{"compound": "CaAs2I8", "space_group": "No. 2", "method": "r²SCAN+rVV10", "energy above the hull (EAH) [meV per atom]": 23, "crystal binding energy relative to isolated atoms [eV per atom]": 2.44, "crystallographic density D_x [g/cm^3]": 4.66, "E_form (SOC) [eV per atom]": -0.615}